Simulation summary

According to r2SCAN, AgGa4Ir3Sr2 in P-4m2, tetragonal has an energy above the ground-state hull of 58 meV atom⁻¹, a cohesive energy E_c of 4.46 eV atom⁻¹, an electronic density of states at the Fermi level N(E_F) of 0.44 per eV per atom, an unrenormalized Sommerfeld coefficient γ_0 of 10.4 mJ/(mol K²), a D_calc of 9.68 g/cm^3 and a formation energy per atom including spin-orbit coupling of -0.525 eV atom⁻¹.

At the r2SCAN level, Ir2MnTi in P4/mmm, tetragonal shows an energy above the ground-state hull of 0.0 meV atom⁻¹, a cohesive energy E_c of 6.32 eV atom⁻¹, an electronic density of states at the Fermi level N(E_F) of 0.31 per eV per atom, an unrenormalized Sommerfeld coefficient γ_0 of 2.88 mJ/(mol K²), a D_calc of 14.14 g/cm^3 and a formation energy per atom including spin-orbit coupling of -0.771 eV atom⁻¹.

According to a learned potential, harmonic, on a structure that the potential relaxed and DFT didn't, GeLa2Pt in Amm2, orthorhombic has a MLIP ratio of the top to the bottom of the first phonon gap (1 if gapless) of 1, a zero-point energy from a machine-learned potential of 19.3 meV atom⁻¹ and a harmonic lattice entropy at 298 K from ML force field phonons of 177.6 J/(mol K).

According to r2SCAN, NiSnSb in Pmn21 has an energy above the ground-state hull of 36 meV atom⁻¹, a cohesive energy E_c of 3.63 eV atom⁻¹, an electronic density of states at the Fermi level N(E_F) of 0.29 per eV per atom, an unrenormalized Sommerfeld coefficient γ_0 of 2.07 mJ/(mol K²), a D_calc of 7.95 g/cm^3 and a formation energy per atom including spin-orbit coupling of -0.138 eV atom⁻¹.